Simulation summary

crystal	space group	case	method	result
rhombohedral rubidium magnesium gold telluride RbMg3AuTe4	R-3m	-	HSEsol	ε(0) 7.9
TaB2 (0001) (P6/mmm) grown on SnO (001) (P4/nmm)	-	-	r²SCAN+rVV10	minimum interfacial distance 2.72 angstrom; interface dipole Δ 0.84 eV
HfTa2P	Cmcm	-	r2SCAN meta-GGA	B0 198 GPa
hexagonal strontium platinum silicide SrPt3Si2	P6/mmm	keeping the SrPt3Ga2 lattice	PET-MAD-S 1.6 (machine-learned potential)	wavenumber of the lowest-lying optical phonon at the Brillouin zone centre (negative if imaginary) -27.00 cm⁻¹
tetragonal Cu2GaBS4	I-4	-	HSE06 hybrid DFT	calculated minimum vertical gap between the valence and conduction bands 3.05 eV; calculated Eg (with SOC) 3.05 eV
monoclinic C5H4O2S3	P21/c	-	r²SCAN+rVV10	mean C Bader volume 8.4 Å^3; mean H Bader volume 6.2 Å^3; mean O Bader volume 13.5 Å^3; mean S Bader volume 25.7 Å^3
cubic magnesium zinc telluride MgZn3Te4	P-43m	-	TASK	electron effective mass 0.17 m_e
cubic double perovskite Ba2LuOsO6	-	-	r2SCAN meta-GGA	5p orbital population per Ba atom (occupied states) 5.9; occupied Ba 5p band center relative to the valence band maximum -12.11 eV; 5d orbital population per Lu atom (occupied states) 1.3; occupied Lu 5d band center relative to the valence band maximum -3.98 eV; 4f orbital population per Lu atom (occupied states) 14; occupied Lu 4f band center relative to the valence band maximum -3.06 eV
Ti3Mo2Au	P4/mmm	-	r2SCAN meta-GGA	shortest Ti–Mo bond length 2.67 angstrom; shortest Ti–Au bond length 2.84 angstrom
monoclinic NaBa4B10O18BrF2	P21/c	-	r2SCAN meta-GGA	energy above hull (E_hull) 0.0 meV atom⁻¹; energy of cohesion 6.39 eV atom⁻¹; crystallographic density Dx 4.04 g cm⁻³
monoclinic C12H8MnN4S2	C2/c	-	r²SCAN+SOC	E_MCA 0.015 meV per magnetic atom
orthorhombic Na2PbO2 (sodium plumbite)	Pbcn	-	r2SCAN meta-GGA	mh* (∥ a) 1.7 m_e; mh* (∥ c) 5.6 m_e; hole mass along the b-axis 8.1 m_e